Simulation summary

- Co [Fm3̄m, No. 225]: PBE (remark: doubtful) cell volume V 41.02 Å³, number of atoms in the cell 4
- Zr₃Ta₈C₇ (zirconium tantalum carbide) [P3̄m1, No. 164]: r²SCAN cell volume V 243.9 Å³, number of formula units Z 1
- intermetallic Hf₃RuZn₂ [P4/mmm, No. 123]: PET-OMAD-S (machine-learned potential) cell volume V (6 atoms) 102.9 Å³
- intermetallic Ba₂LaPt₄Sn₃ [P4̄m2, No. 115]: r²SCAN cell volume V (10 atoms) 256.5 Å³